MS2 run on A15 W₃Si finished: volume of the conventional unit cell = 116.0 Å³, number of formula units Z = 2
r2SCAN+U run on orthorhombic RbTiF₄ (space group Cmcm, orthorhombic) finished: cell volume = 408.7 Å³, number of formula units Z = 4, volume per atom = 17.03 Å³
PBE run on Zn2GaAlIn2O8 (space group C2/m) finished: unit cell volume (28 atoms) = 329.7 Å³
PBE run on baddeleyite-type TiO2 (space group P21/c) finished: cell volume V = 119.7 Å³, number of formula units Z = 4, volume per atom = 9.974 Å³
PBEsol run on LuNb2Al4 (space group I4/mmm) finished: unit cell volume = 249.9 Å³, number of formula units Z = 2
LDA run on tetragonal TiHfC₂ (space group P4/mmm, tetragonal) finished: conventional cell volume = 43.88 Å³, number of formula units Z = 1, volume per atom = 10.97 Å³
r2SCAN+D3(BJ) run on MoWS4 (space group P-6m2) finished: conventional cell volume (6 atoms) = 107.6 Å³, volume per atom = 17.93 Å³
r2SCAN run on tetragonal CaZn₄O₅ (space group I-4, tetragonal) finished: unit cell volume (20 atoms) = 254.2 Å³, volume per atom = 12.71 Å³
r2SCAN+U run on LiCo2O4 (space group P2/c) finished: unit cell volume = 132.3 Å³, number of atoms in the cell = 14, volume per atom = 9.450 Å³
HISS run on orthorhombic Y₃Ni₄Ge₄ (space group Immm, orthorhombic) finished: unit cell volume (Z = 2) = 362.0 Å³
HSE06 run on RaCd15O16 (space group Im-3m) finished: conventional cell volume = 871.7 Å³, number of formula units Z = 2, volume per atom = 13.62 Å³
r2SCAN run on orthorhombic LaMnN₂ (space group Pmmn, orthorhombic) finished: unit-cell volume (8 atoms) = 107.4 Å³
r2SCAN run on rhombohedral NaZnScF₆ (space group R3, rhombohedral) finished: volume of the unit cell (hexagonal axes, Z = 3) = 363.7 Å³
HSE06 run on orthorhombic Pb₂MgF₆ (space group Aea2, orthorhombic) finished: cell volume V = 518.0 Å³, number of formula units Z = 4
HSE06 run on Li2InBS4 (space group I-4) finished: cell volume (Z = 2) = 298.6 Å³
HSE06 run on trigonal Cd₃ZnS₃Te (space group P3m1, trigonal) finished: unit cell volume = 210.4 Å³, number of formula units Z = 1
AM05 run on Cu4AgAl5 (space group P4/mmm) finished: cell volume (Z = 1) = 136.6 Å³
r2SCAN run on orthorhombic Hf₂ZrCo (space group Cmcm, orthorhombic) finished: unit cell volume = 311.4 Å³, number of formula units Z = 4
r2SCAN run on tetragonal CoNi₂ (space group I4₁/amd, tetragonal) finished: unit cell volume = 254.5 Å³, number of formula units Z = 8
HSE06 run on Ti3Sn (space group Pm-3m) finished: unit cell volume = 71.28 Å³, number of atoms in the cell = 4
r2SCAN run on HgGa2SiAs4 (space group I-4) finished: conventional cell volume = 374.7 Å³, number of formula units Z = 2
r2SCAN run on trigonal TlCu₃O₂ (space group P-3m1, trigonal) finished: unit cell volume = 96.96 Å³, number of atoms in the cell = 6
MACE-MPA-0 (machine-learned potential) run on Hf3SiO8 (space group Immm) finished: conventional cell volume (24 atoms) = 275.2 Å³
SevenNet-0 (machine-learned potential) run on monoclinic Sn₂BiTeSe₃ (space group C2, monoclinic) finished: cell volume V = 895.5 Å³, number of formula units Z = 4